First-principles data

WTaSe$_4$ (space group #187) / r2SCAN+rVV10 / C11 183 GPa / C12 51.0 GPa / C13 13.3 GPa / C33 41.0 GPa / C44 9.8 GPa
V$_4$LaCa$_3$O$_{12}$ (space group #6) / r2SCAN+U / C44 116 GPa / C55 113 GPa / C66 96.4 GPa / C15 -0.5 GPa / C25 -0.4 GPa / C35 -1.6 GPa
WO3 (space group P63/mcm) / DFT-r2SCAN / C11 222 GPa / C12 104 GPa / C13 48.9 GPa / C33 492 GPa / C44 60.4 GPa
Cu$_2$CaSrO$_4$ (space group #38) / DFT-r2SCAN / C44 8.4 GPa / C55 92.8 GPa / C66 32.5 GPa
InNa$_2$K$_3$O$_4$ (space group #14) / DFT-r2SCAN / C44 13.9 GPa / C55 24.9 GPa / C66 23.8 GPa / C15 3.7 GPa / C25 -0.5 GPa / C35 3.1 GPa
CuZr$_2$Si (space group #11) / DFT-r2SCAN / C11 268 GPa / C12 78.6 GPa / C13 87.7 GPa / C22 218 GPa / C23 119 GPa / C33 193 GPa
β-gallium(II) bromide / r2SCAN+rVV10 / C11 21.0 GPa / C12 8.6 GPa / C13 9.0 GPa / C33 23.2 GPa / C44 3.5 GPa / C14 2.5 GPa
triclinic C₉H₁₁CdClN₆O (space group No. 2) / r2SCAN+rVV10 / C11 44.9 GPa / C12 7.6 GPa / C13 5.4 GPa / C22 15.4 GPa / C23 7.7 GPa / C33 9.4 GPa